First-principles data

cubic Th₄CN₃ (Pm3̄m); DFT-r2SCAN; mass density 11.43 g/cm3; ΔE vs. competing phases 7 meV/atom; cohesive energy per atom 7.13 eV per atom; total DOS at the Fermi energy 0.39 per eV per atom